First-principles data

Q: What does hybrid DFT (HSE06) give for Pd$_{6}$NiBi (P4/mmm, no. 123) (remark: doubtful: it includes the strain energy of another functional's geometry)?
A: The ΔE$_{f}$ is -0.29 eV per atom.